Simulation summary

crystal  symmetry  method  partial DOS of Au 5d states at EF per eV and Au atom  partial DOS of Sb 5s states at EF per eV and Sb atom  partial DOS of Sb 5p states at EF per eV and Sb atom
AuNa2Sb2  No. 12  r2SCAN+rVV10  0.14  0.020  0.56